Simulation summary

Calculations on AlAs0.8125P0.1875/Zn0.125Mg0.875S on ZnS0.125Se0.875(110) with HSE06 + spin-orbit coupling (remark: this method failed a lab check: barrier for electrons) yield a conduction band step from AlAs0.8125P0.1875 to Zn0.125Mg0.875S of 0.238 eV.
With derived from Berry phases for the Born charges (r²SCAN+U), we obtain for MgV4O10 [P-1] a largest principal Born effective charge of V of 7.32 e.
Calculations on LaIr2SnP [P4/nmm, no. 129] with r2SCAN meta-GGA yield an average interband contribution to Im(ε) in the 800–2500 nm range of 23.
Calculations on the AgScS2 (10-11) surface [P-3m1, no. 164] (outermost layer a half layer of Ag, subsurface S, from the bulk band edges) with r2SCAN meta-GGA yield an E_vac − E_CBM of 4.42 eV.
Calculations on GdRh [Pm-3m] with r2SCAN meta-GGA yield a CIELAB lightness L* of 71, a CIE a* of 9, a yellowness (b*) of 1 and a C* of 9.
Calculations on Rb2Cu2US4 [C2/m, no. 12] with r2SCAN meta-GGA yield an electron m* (∥ b) of 5.3 mₑ.
With r2SCAN meta-GGA, we obtain for ScInGe [Cmcm] a formation energy per atom of -0.47 eV/atom.
With DFT (PBEsol), we obtain for Na2CdZn3AlGaS8 [P1] (on the lattice of Ag2CdZn3AlGaS8) a calculated Eg of 2.47 eV.
With r²SCAN+rVV10, we obtain for C16H13Cl2N3S [C2/c, no. 15] an average C Bader charge of 0.19 e, an average H Bader charge of 0.12 e, an average N Bader charge of -1.32 e, an average S Bader charge of -0.17 e and an average Cl Bader charge of -0.25 e.
With r2SCAN meta-GGA, we obtain for Ta2WCu [P4/mmm, no. 123] a formation energy per atom of 0.04 eV/atom.
Calculations on Mg3Rh3Ge [R-3m, no. 166] with DFT (PBEsol) yield a min. optical phonon freq. at Γ (imag. as negative) of -31.81 cm⁻¹.
Calculations on ordered Na0.5Li0.5HgCl3 [R-3, no. 148] with r²SCAN+rVV10 yield a formation energy per atom of -1.33 eV/atom.
Calculations on Na4Cr3VSe8 [R-3m] with r2SCAN meta-GGA yield an energy above the convex hull of 2 meV/atom, a cohesive energy of the solid of 3.59 eV/atom and a density of 4.64 g cm⁻³.
With r²SCAN+rVV10, we obtain for NaZnInCl6 [P-31c, no. 163] an electron effective mass m* of 0.61 mₑ.
With EAM (force field), we obtain for MoNi5 [P-62m, no. 189] a mean atomic volume of 11.6 Å³/atom.
With r2SCAN meta-GGA, we obtain for C on Ga's site in amorphous InGaZnO4 (mean over sites) (remark: the same calculation in HSE06 failed its lab check; a learned potential made the glass; only 1 of 6 sites gave a value) a (0/+1) thermodynamic transition level above the valence band edge of 2.44 eV and an acceptor ionization energy (-1/0) of 2.19 eV.
With HSE06 hybrid DFT, we obtain for a germanium dopant on a phosphorus site in NaP15 [P-1, no. 2] (Wyck. 2i, x/a = 0.34, y/b = 0.69, z/c = 0.93) a (0/+1) thermodynamic transition level above the valence band edge of 0.48 eV, a donor ionization energy (0/+1) of 1.56 eV, an acceptor ionization energy (-1/0) of 0.81 eV and a (-1/0) thermodynamic transition level below the conduction band edge of 1.23 eV.
With r2SCAN meta-GGA, we obtain for the BaPd2SnSb (103) surface [P21/m, no. 11] an electron work function of 3.59 eV.
With r²SCAN with HSE06 band edges, we obtain for a missing barium atom in BaNiO2 [Cmcm, no. 63] (under the most favorable growth conditions for the defect) (remark: further charges may be stable) a formation energy for EF in the middle of the band gap of 0.40 eV.
Calculations on antisite tellurium on the mercury sublattice in cinnabar-type mercuric telluride with r²SCAN+rVV10 with HSE06 band edges (remark: further charges may be stable) yield a ZPL energy for hole capture by the -2 charge state of 0.54 eV, a lattice relaxation energy for hole capture by the -2 charge state of 0.18 eV, a mean phonon energy of the q → q + 1 hole-capture transition with q = -2 of 8 meV, a lower bound on the Huang–Rhys factor S for hole capture in charge state -2 of 22.1, a classical barrier ΔEb for non-radiative hole capture in the -2 charge state of 0.18 eV and a vertical emission energy for radiative hole capture by the -2 state of 0.36 eV.
Calculations on Y3FeO6 [Cmc21, no. 36] (T/K = 300) with r²SCAN+U yield a phonon frequency below which 50% of the heat is carried for a grain size of 100 nm of 78 cm⁻¹ and a phonon frequency below which 90% of the heat is carried for a grain size of 100 nm of 227 cm⁻¹.
Calculations on CaAg2V4O12 [P4/nbm, no. 125] with r2SCAN meta-GGA yield an αh of 2.99, a binding energy of the hole polaron of 171 meV, a m_pol (holes) of 5.2 mₑ and a mean longitudinal optical phonon energy of 55 meV.
Calculations on TaIr7 [Fm-3m, no. 225] with r2SCAN meta-GGA yield a mean atomic volume of 14.6 Å³/atom.
Calculations on Zr3CN [R-3, no. 148] with r2SCAN meta-GGA yield a lattice parameter a of 5.697 angstrom, a c-axis lattice parameter of 15.97 angstrom, a density of 6.651 g cm⁻³ and a mean distance to the closest neighbouring atom of 2.289 angstrom.